DFT results

Task: estimate the PBEsol result for NbFeBC (P4/nmm).
Answer: E$_{form}$ -0.32 eV/atom

Task: estimate the r2SCAN+rVV10 with HSE06 band edges result for KErS$_{2}$(10-14) grown on BaSnO$_{3}$(100) (remark: 4f levels left out).
Answer: valence band offset (KErS$_{2}$ relative to BaSnO$_{3}$) 2.04 eV and conduction band offset (KErS$_{2}$ relative to BaSnO$_{3}$) 2.65 eV

Q: What does r²SCAN give for AgCrS$_{2}$ (#160)?
A: The band-gap shift per unit pressure is 2.0 meV/GPa, the calculated V(dE_g/dV) is -0.16 eV, the calculated rate of change of the minimum vertical gap with the natural logarithm of volume is -0.18 eV, the fractional change in magnetic moment per fractional change in volume is 0.45 and the bulk modulus under hydrostatic loading is 83.1 GPa.

Task: estimate the HSE06 result for C$_{17}$H$_{13}$CuN$_{3}$O$_{6}$ (#5).
Answer: calculated E$_{g}$^dir 3.51 eV

Task: estimate the r2SCAN+rVV10 result for C$_{19}$H$_{20}$O (#36).
Answer: cell volume per atom 8.9 Å³/atom

Task: estimate the r²SCAN result for Er$_{3}$CuGeS$_{7}$ (#173).
Answer: Froehlich coupling parameter of the electron polaron 1.24, e⁻ polaron binding energy 40 meV, polaron effective mass m*$_{p}$ (electron) 0.77 m₀, hole–LO-phonon Fröhlich coupling α$_{h}$ 1.57, binding energy E$_{pol}$ of a hole polaron 51 meV and polaron-renormalised hole mass 1.3 m₀

Task: estimate the r2SCAN+rVV10 result for Ca$_{2}$N/ML ZrNCl (remark: the sheet didn't stay whole).
Answer: unrelaxed work of adhesion 2.34 J/m^2, vertical distance between the monolayer and the surface 2.17 angstrom, contact work function 3.59 eV and vacuum level shift on adding the 2D layer 0.638 eV

Task: estimate the r2SCAN+rVV10 result for Y$_{2}$SbTe (#160).
Answer: interband ε$_{2}$ at 3 eV 10 and interband ε$_{2}$ at 5 eV 9.1

Task: estimate the r2SCAN+D3(BJ) result for C$_{22}$H$_{4}$F$_{8}$O$_{2}$ (#2) (at 6 GPa).
Answer: frequency of the lowest Γ-point optical mode (negative values denote imaginary frequencies) 61.35 1/cm

Task: estimate the r2SCAN+rVV10 result for Sn$_{3}$HfS$_{3}$Se$_{5}$ (#156) (-2% biaxial strain in the (0001) plane).
Answer: lowest photon energy hν with α ≥ 10 μm⁻¹ 2.140 eV, reflectance (589 nm) 33.15 %, n at 589 nm 3.662, Im(ñ) at 589 nm 0.422, n at 193 nm 2.286 and Im(ñ) at 193 nm 2.427

Q: What does r²SCAN give for Sr$_{4}$As$_{2}$O (#139)?
A: The magnetization M is 0.00 μ_B/atom.

Q: What does r²SCAN give for Li6CoCl8 (Fm-3m)?
A: The crystallographic density D$_{x}$ is 2.39 g/cc, the energy relative to competing phases is 1 meV per atom and the atomisation energy per atom is 3.50 eV/atom.